Compound, Symmetry, Case, Functional, Remark, Result
ZrLaOx glass (Zr:La = 62:38), -, -, r2SCAN+rVV10, a learned potential made the glass, harmonic vibrational heat capacity per unit mass at 100 K 0.175 J/g·K; harmonic vibrational heat capacity per unit mass at 150 K 0.261 J/g·K; harmonic vibrational heat capacity per unit mass at 200 K 0.325 J/g·K; harmonic vibrational heat capacity per unit mass at 250 K 0.370 J/g·K; harmonic vibrational heat capacity per unit mass at 300 K 0.402 J/g·K; harmonic vibrational heat capacity per unit mass at 400 K 0.440 J/g·K
CaHf(AsO4)2, I-4m2, -, r2SCAN, -, C11 271 GPa; C12 46.8 GPa; C13 101 GPa; C33 379 GPa; C44 72.7 GPa; C66 26.3 GPa
Sr2Sc2Ge2O, I4/mmm, -, r2SCAN, -, 4d-projected local density of states at the Fermi level per eV per strontium atom 0.010; 3d-projected local density of states at the Fermi level per eV per scandium atom 0.070; 4s-projected local density of states at the Fermi level per eV per germanium atom 0.002; 4p-projected local density of states at the Fermi level per eV per germanium atom 0.064; 2p-projected local density of states at the Fermi level per eV per oxygen atom 0.008
Hf3TeSe8, R-3m, -, r2SCAN+rVV10, -, E_form -1.14 eV per atom
Cr2(PO4)3, R-3c, -, r2SCAN+U, -, cell volume per atom 12.5 A^3/atom
Y2OS2, P21/c, "(1 0 -2) facet, S-terminated, with Y beneath", r2SCAN, -, specific surface energy 0.80 J m⁻²
RbTcF8, P4/nmm, -, r2SCAN, -, energy offset between the first and second valence bands 0.00 eV
Ru2Rh9Pt, P4/mmm, -, r2SCAN, -, mean Bader atomic volume of ruthenium 13.4 Å^3; mean Bader atomic volume of rhodium 13.7 Å^3; mean Bader atomic volume of platinum 15.9 Å^3